Calculated properties

[HSE06+SOC] strontium niobium oxynitride (SrNbO2N) in Ima2, No. 46, free holes: Seebeck coefficient α for a doping density of 1e+18/cm³ at 600 K = 645 μV K⁻¹, Seebeck coefficient α for a doping density of 1e+19/cm³ at 600 K = 447 μV K⁻¹, Seebeck coefficient α for a doping density of 1e+20/cm³ at 600 K = 251 μV K⁻¹, Seebeck coefficient α for a doping density of 1e+21/cm³ at 600 K = 77 μV K⁻¹
[HSE06+SOC] InTiF5 in Immm, No. 71, free holes: Seebeck coefficient α for a doping density of 1e+18/cm³ at 600 K = 668 μV K⁻¹, Seebeck coefficient α for a doping density of 1e+19/cm³ at 600 K = 470 μV K⁻¹, Seebeck coefficient α for a doping density of 1e+20/cm³ at 600 K = 276 μV K⁻¹, Seebeck coefficient α for a doping density of 1e+21/cm³ at 600 K = 104 μV K⁻¹